HSE06 + spin-orbit coupling run on monoclinic Ga2Ge2O7 (space group P2_1/c, No. 14), free holes finished: thermopower at 900 K for a doping level of 1e+18 cm⁻³ = 862 uV/K, thermopower at 900 K for a doping level of 1e+19 cm⁻³ = 664 uV/K, thermopower at 900 K for a doping level of 1e+20 cm⁻³ = 465 uV/K, thermopower at 900 K for a doping level of 1e+21 cm⁻³ = 266 uV/K
r2SCAN+rVV10 with HSE06 band edges run on strontium fluoride (111) [Fm-3m]/CaIn2P2(0001) [P6_3/mmc] interface finished: valence band step from CaIn2P2 to SrF2 = -5.41 eV, conduction band step from CaIn2P2 to SrF2 = 2.52 eV
revPBE run on C14 ScOs2 finished: heat of formation = -0.38 eV atom⁻¹
rev-vdW-DF2 run on monoclinic terbium oxyhydroxide (space group P2_1/m, No. 11) finished: volume per atom = 11.2 Å³ per atom
PET-OMat-S (machine-learned potential) run on monoclinic CsTl2NbTe3Se (space group Cm, No. 8) finished: shear sound speed (polycrystalline) = 0.997 km/s, elastic Debye temperature θD = 96.84 K
DFT-r2SCAN run on rhombohedral ScHfN2 (space group R-3m, No. 166) finished: CIE 1976 lightness = 89, color coordinate a* = -8, b* value = 99, colour coordinate C* (CIELAB) = 99
r2SCAN+rVV10 run on tetragonal Rb2ZnGeSe4 (space group I-42m, No. 121) finished: mn* parallel to the (001) plane = 0.51 m_0, conduction-band effective mass along c = 0.72 m_0
DFT-r2SCAN run on HfReSi (space group P-62m) finished: total DOS at the Fermi energy calculated with SOC = 0.24 per eV per atom